Simulation summary

trigonal Ta2NbMo3C3 (P3m1) / r2SCAN / volume of the conventional unit cell: 118.4 Å³ / number of atoms in the cell: 9 / volume per atom: 13.16 Å³